First-principles data

Compound  Space group  Method  Result
Sc2IrAl  P4/mmm, tetragonal  BEEF-vdW  unit cell volume 72.25 Å³; number of atoms in the cell 4; volume per atom 18.06 Å³
V4Co4SnSi3  P-43m, cubic  DFT-PBE  volume of the conventional unit cell 168.0 Å³; number of formula units Z 1
post-perovskite CaTiO3  -  DFT-HSE06  unit cell volume (20 atoms) 218.4 Å³; volume per atom 10.92 Å³
CaYGa2  P4/mmm  DFT-r2SCAN  unit cell volume (4 atoms) 93.80 Å³
AuN2Se  P-1, triclinic  rev-vdW-DF2  volume of the conventional unit cell 190.8 Å³; number of formula units Z 2; volume per atom 23.84 Å³
MnAl6Si2  P-62m, hexagonal  OFR2  cell volume 136.0 Å³; number of formula units Z 1
CaWO4  I41/a, tetragonal  optB88-vdW  unit cell volume (24 atoms) 317.1 Å³
Mn2FeCl7  P-1, triclinic  r2SCAN+rVV10  volume of the conventional unit cell (20 atoms) 428.0 Å³
Hf2ZrTe3S2Se  Cm, monoclinic  optB88-vdW  unit cell volume (Z = 2) 509.3 Å³
Rb3Nb8O12  I4/mmm  DFT-r2SCAN  conventional cell volume 683.6 Å³; number of formula units Z 2
InGe2  I4/mmm, tetragonal  DFT (LDA)  unit cell volume (6 atoms) 122.6 Å³; volume per atom 20.43 Å³
TiPt2Se5Te  Cm, monoclinic  rVV10  unit cell volume (Z = 2) 433.2 Å³
Ni4PtZn3  Pmma, orthorhombic  DFT-r2SCAN  cell volume V (16 atoms) 192.0 Å³; volume per atom 12.00 Å³
FePd4Au  Pmmm, orthorhombic  DFT-r2SCAN  volume of the unit cell (Z = 1) 90.00 Å³
SnInSeS  R3m  BEEF-vdW  unit cell volume (hexagonal axes) 326.0 Å³; number of atoms in the cell 12; volume per atom 27.16 Å³
RbAlBiH  R3m, rhombohedral  PET-MAD-S 1.6+D3(BJ) (machine-learned potential)  conventional cell volume (hexagonal axes) 340.6 Å³; number of formula units Z 3